First-principles data

When PbCd2Cl6 (P-31m) is calculated with r2SCAN+rVV10, the energy above hull is 25 meV/atom, the cohesive energy is 2.93 eV/atom, the density is 4.42 g/cm³ and the formation energy with spin-orbit coupling is -1.378 eV/atom.